Computed values

hollandite titanium(IV) oxide by r²SCAN -> magnetic moment 0.00 μB per formula unit
MgMnS₂ (space group Cm, #8) by PBEsol (remark: not the ground state) -> magnetic moment 4.99 μB per formula unit
PrNi₅ (space group P6/mmm, #191) by LDA (remark: 4f moments left out) -> magnetic moment 0.35 μB per formula unit
NiTiF6 (space group Fm-3m) by r2SCAN+U -> magnetic moment 0.00 μB per formula unit
Ni₁₅In₄Si (space group P4/mmm, #123) by r²SCAN -> magnetic moment 3.84 μB per formula unit
Rb2NaLuCl6 (space group I4/m) by PBE -> magnetic moment 0.00 μB per formula unit
LaBi₂ (space group Cmce, #64) by r2SCAN+rVV10 -> magnetic moment 0.00 μB per formula unit
Mg₅CrAs₄ (space group R3m, #160) by r2SCAN+rVV10 -> magnetic moment 0.08 μB per formula unit